Computed values

crystal, space group, case, functional, remark, result
Ba2Ge, #62, "Ba_i, at the allowed chemical potentials that minimize its formation energy", r2SCAN with HSE06 band edges, further charges may be stable, ΔEf(q = +2) with the Fermi energy at the VBM 1.30 eV; ΔEf(q = +1) with the Fermi energy at the VBM 1.60 eV; ΔEf(q = 0) with the Fermi energy at the VBM 1.90 eV
ordered TiIn0.5Al0.5, #123, -, r²SCAN, -, net spin moment 0.00 μB per atom
Ir3Ge7, #229, -, HSE06 + spin-orbit coupling, -, undoped electrical conductivity over relaxation time at 300 K 32 ×10¹⁸ per Ω m s; undoped electrical conductivity over relaxation time at 600 K 33 ×10¹⁸ per Ω m s; undoped electrical conductivity over relaxation time at 900 K 35 ×10¹⁸ per Ω m s
bixbyite In2O3, #206, Hf_In–Zr_In, HSE06, -, "Eb for Fermi level at the host's own trapped hole's level (isolated defects minus complex) -0.28 eV; Eb for EF = Ev + Eg/2 (isolated defects minus complex) -0.28 eV; Eb for n-type limit, EF = Ec (isolated defects minus complex) -0.28 eV; Eb for neutral pair from neutral constituents (isolated defects minus complex) -0.28 eV"
SiC2N4, #224, "(111) biaxial strain, ε = +1.2%", G0W0+BSE, -, electron–hole binding energy of the lowest direct excitonic state 2.060 eV
Ba3MgGe2, #72, -, r2SCAN shifted to the HSE06 gap, -, "RI at 589 nm (along a) 4.29; real part of the refractive index for E ∥ b at 589 nm 3.86; n (E ∥ c, λ = 589 nm) 3.96"
AgCu2PS4, #121, Cu_i, r2SCAN with HSE06 band edges, further charges may be stable, photoluminescence linewidth at 300 K for recombination of a valence-band hole with the defect in charge state -1 0.32 eV
MgScS2, #166, -, r²SCAN, -, heat of formation -1.84 eV per atom
Sc5Zn4In, P4/mmm, -, r²SCAN, -, Bader partial charge averaged over Sc sites 1.42 e; Bader partial charge averaged over Zn sites -1.44 e; Bader partial charge averaged over In sites -1.32 e
Si0.77Y0.23O1.442N0.295 glass, -, -, r2SCAN+rVV10, a learned potential made the glass; this method failed its lab check; its conductivities tend to be low, κAF(300 K) 0.812 W/m-K; thermal diffusivity at 300 K 0.414 mm²/s
AgZn2InTe4, I-42m, Zn vacancy, r2SCAN+rVV10 with HSE06 band edges, -, (-/0) CTL above the VBM 0.12 eV; (-/0) CTL below the CBM 1.41 eV; (2-/-) CTL above the VBM 0.28 eV; (2-/-) CTL below the CBM 1.25 eV
IrZn3, #139, -, r²SCAN, -, shear modulus G 56.2 GPa; tensile modulus 152 GPa; Poisson's ratio (μ) 0.35; density ρ 11.9 g/cm³; bulk modulus (K) 168 GPa; elastic anisotropy (universal index) 3.3